DFT results

Crystal & Space group & Theory & Remark & Result \\
\hline
alpha-niobium hemicarbide & Pnma & PET-MAD-S 1.6 (machine-learned potential) & - & volume of the unit cell (12 atoms) 169.4 Å³ \\
Ta3W & Immm & PET-MAD-S 1.6 (machine-learned potential) & - & volume of the unit cell (8 atoms) 139.8 Å³ \\
Y2IrPdC & P4/mmm & r2SCAN+SOC & - & volume of the unit cell 94.22 Å³; number of formula units Z 1 \\
Na2SbNO6 & R32 & DFT (PBEsol) & - & volume of the unit cell (hexagonal axes, Z = 3) 433.0 Å³; volume per atom 14.43 Å³ \\
LaYTi2O5S2 & I4mm & r2SCAN meta-GGA & - & volume of the unit cell 341.7 Å³; number of atoms in the cell 22 \\
AlBNP & Pmm2 & r2SCAN-L & - & volume of the unit cell (Z = 1) 44.65 Å³ \\
VFePtPd & I-4m2 & r2SCAN meta-GGA & doubtful & volume of the unit cell 112.6 Å³; number of atoms in the cell 8; volume per atom 14.07 Å³ \\
C54 TiGe2 & Fddd & rev-vdW-DF2 & - & volume of the unit cell (Z = 8) 386.7 Å³; volume per atom 16.11 Å³ \\
Li2WO4 & Fd-3m & HSE06 hybrid DFT & - & volume of the unit cell 608.2 Å³; number of atoms in the cell 56 \\
MgZr2N3I & P4/mmm & optB86b-vdW & - & volume of the unit cell (Z = 1) 107.6 Å³ \\
Cu2HfTe3 & Imm2 & PET-OMat-S (machine-learned potential) & - & volume of the unit cell (Z = 2) 347.8 Å³ \\
Ca3Zr2NbN6 & C2/m & r2SCAN meta-GGA & - & volume of the unit cell (24 atoms) 307.9 Å³ \\
FeRhPd2 & P4/mmm & r2SCAN meta-GGA & - & volume of the unit cell (4 atoms) 56.58 Å³; volume per atom 14.14 Å³ \\
AgHf2TeO8 & Cmmm & r2SCAN meta-GGA & - & volume of the unit cell (Z = 2) 296.2 Å³ \\
SnSi3 & P2/m & DFT-LDA & - & volume of the unit cell 182.3 Å³; number of formula units Z 2 \\
Y3AlO6 & Cmc21 & r2SCAN meta-GGA & - & volume of the unit cell 521.6 Å³; number of formula units Z 4 \\
Sc2Rh4Ag2B & I4/mmm & BEEF-vdW & - & volume of the unit cell 277.6 Å³; number of atoms in the cell 18 \\
Ta2NbCN2 & P3m1 & MACE-MPA-0 (machine-learned potential) & - & volume of the unit cell 66.44 Å³; number of atoms in the cell 6 \\
KCaI3 (potassium calcium triiodide) & P4/mbm & DFT (PBE) & - & volume of the unit cell (10 atoms) 447.7 Å³; volume per atom 44.77 Å³ \\
K2Li2HfS4 & C2/m & PET-OMat-S+D3(BJ) (machine-learned potential) & - & volume of the unit cell 369.6 Å³; number of formula units Z 2; volume per atom 20.53 Å³ \\
ScZrTe4 & P2/m & r2SCAN+rVV10 & - & volume of the unit cell 183.3 Å³; number of formula units Z 1 \\
TaNbN2 & P-3m1 & DFT (PBE) & - & volume of the unit cell (4 atoms) 43.71 Å³; volume per atom 10.93 Å³ \\
Nb4Ga3 & P6/mmm & r2SCAN meta-GGA & - & volume of the unit cell (Z = 1) 114.8 Å³; volume per atom 16.39 Å³ \\
AlSnCu & Ima2 & OFR2 & - & volume of the unit cell 205.2 Å³; number of formula units Z 4 \\
RhAl5 & I4/mcm & HSE06 hybrid DFT & - & volume of the unit cell 394.0 Å³; number of atoms in the cell 24; volume per atom 16.42 Å³ \\
TiAs (titanium monoarsenide) & P63/mmc & MS0 & - & volume of the unit cell 137.0 Å³; number of formula units Z 4 \\
Fe3B & I-42m & PET-OMat-S (machine-learned potential) & - & volume of the unit cell 307.0 Å³; number of atoms in the cell 32 \\
ScNbO4 & P-4m2 & MACE-MPA-0 (machine-learned potential) & - & volume of the unit cell 65.29 Å³; number of formula units Z 1; volume per atom 10.88 Å³ \\
Sr2TiSnO6 & C2/m & SevenNet-0+D3(BJ) (machine-learned potential) & - & volume of the unit cell 254.7 Å³; number of atoms in the cell 20 \\
InAgO & P4/mmm & RPBE & - & volume of the unit cell (3 atoms) 56.99 Å³ \\
PS2 & C2/m & r2SCAN+D3(BJ) & - & volume of the unit cell (Z = 4) 228.7 Å³; volume per atom 19.06 Å³ \\
KMg2(HPO4)(PO4)·15H2O & P1 & r2SCAN+rVV10 & - & volume of the unit cell 493.8 Å³; number of atoms in the cell 59; volume per atom 8.370 Å³ \\